Calculated properties

Fr2CaAt4 (space group I4/mmm)
functional: r2SCAN+rVV10
unit cell volume: 766.4 Å³
number of formula units Z: 2

HgLiRbF6 (space group P312)
functional: GGA-PBEsol
volume of the conventional unit cell: 155.8 Å³
number of atoms in the cell: 9

LiFe(SO4)F (lithium iron fluorosulfate) (space group C2/c)
functional: r2SCANh
unit cell volume (64 atoms): 695.7 Å³

LiGaSe2 (space group R3m)
functional: revPBE+D3(BJ)
conventional cell volume (hexagonal axes): 266.6 Å³
number of atoms in the cell: 12
volume per atom: 22.21 Å³

Ra2IBrF2 (space group P4mm)
functional: r2SCAN meta-GGA
volume of the unit cell (Z = 1): 179.1 Å³

NiAs-type MgSe (space group P63/mmc)
functional: HSE06 hybrid DFT
cell volume V (4 atoms): 81.51 Å³

CoFeB2 (space group Pmc2_1)
functional: SevenNet-l3i5 (machine-learned potential)
unit cell volume: 62.88 Å³
number of formula units Z: 2
volume per atom: 7.861 Å³

Al9Ta2Ti (space group Fmmm)
functional: PET-OMat-S (machine-learned potential)
cell volume V (Z = 4): 765.3 Å³

PtRbCs (space group Pnma)
functional: r2SCAN meta-GGA
unit cell volume: 454.9 Å³
number of atoms in the cell: 12

LuB2C (space group Pbam)
functional: r2SCAN+rVV10
unit cell volume: 160.2 Å³
number of formula units Z: 4
volume per atom: 10.01 Å³

Ti5Mg4AgO16 (space group P1)
functional: r2SCAN meta-GGA
unit cell volume: 288.3 Å³
number of formula units Z: 1

In4Tm3Li (space group P4/mmm)
functional: r2SCAN meta-GGA
unit cell volume (Z = 1): 188.5 Å³

HfZr4Cu (space group P4/mmm)
functional: r2SCAN meta-GGA
volume of the unit cell: 126.9 Å³
number of formula units Z: 1
volume per atom: 21.16 Å³

BS (boron monosulfide) (space group Fmm2)
functional: r2SCAN+D3(BJ)
unit cell volume (16 atoms): 220.5 Å³

AlBNAs (space group R3m)
functional: r2SCAN+rVV10
unit cell volume (hexagonal axes, 24 atoms): 306.0 Å³

kesterite SnZnAg2Te4
functional: r2SCAN meta-GGA
volume of the unit cell (Z = 2): 515.2 Å³

Rb2NpI4Cl2 (space group C2/m)
functional: r2SCAN+rVV10
unit cell volume (18 atoms): 700.0 Å³

MgSiN2 (magnesium silicon nitride) (space group R3m)
functional: r2SCAN meta-GGA
unit cell volume (hexagonal axes): 129.6 Å³
number of formula units Z: 3

Cd3ZnMg2Se2Te4 (space group C2)
functional: PET-OMat-S (machine-learned potential)
volume of the conventional unit cell (24 atoms): 770.3 Å³

LaZrNO2 (space group Pmma)
functional: MACE-MPA-0+D3(BJ) (machine-learned potential)
unit cell volume (10 atoms): 143.9 Å³

Zn3MgSe4 (space group P-43m)
functional: PET-OMAD-S (machine-learned potential)
cell volume (8 atoms): 186.3 Å³

Cu2Ni5Ti (space group I4/mmm)
functional: r2SCAN meta-GGA
volume of the conventional unit cell: 178.4 Å³
number of atoms in the cell: 16

VHfO4 (space group I4_1md)
functional: r2SCAN meta-GGA
conventional cell volume: 266.7 Å³
number of formula units Z: 4

LuNiO3 (space group Pnma)
functional: GGA-PBEsol
unit-cell volume (20 atoms): 200.8 Å³